DFT results

| formula | space group | system | functional | solution energy of Cu [eV] | solution enthalpy ΔH_sol of Cu at the solid solubility limit [eV] | Cu-induced volume change per dopant atom [Å3] | excess of the dissolution enthalpy at saturation over its element-referenced value [eV] |
|---|---|---|---|---|---|---|---|
| Ti3TaC4 | I4/mmm | dilute Cu solute | DFT-r2SCAN | 2.07 | 2.07 | 8.6 | 0.00 |
| vanadium diboride | I4_1/amd, No. 141 | dilute limit of Cu doping | DFT-r2SCAN | 1.18 | 1.18 | 1.2 | 0.00 |